In₂Pt₉Sn in P4/mmm, #123 was studied in r²SCAN, where its nearest neighbours (Pt–In) equals 2.83 Å, its nearest neighbours (Pt–Pt) equals 2.84 Å and its nearest neighbours (Pt–Sn) equals 2.84 Å. P₃Pd₂Pt₂Sr₂ in I-4m2, #119 was studied in r²SCAN, where its unscreened plasma energy of free electrons equals 3.25 eV, its least unscreened plasma energy over polarisations equals 1.86 eV, its lowest plasmon equals 14.60 eV, its sunlight absorbed by an opaque piece equals 50 %, its daylight through a 10 nm film equals 33 % and its width of hyperbolic range equals 0.00 eV.